PET-MAD-S 1.6 (machine-learned potential) predicts that Ag₅Pd₄ [C2/m, monoclinic] has a shear modulus (Hill average) of 42.41 GPa, a Young's modulus (Hill average) of 113.6 GPa, a Poisson's ratio (Hill average) of 0.339, a longitudinal speed of sound in a polycrystal of 3.980 km/s, a transverse speed of sound in a polycrystal of 1.965 km/s and an elastic Debye temperature of 259.5 K.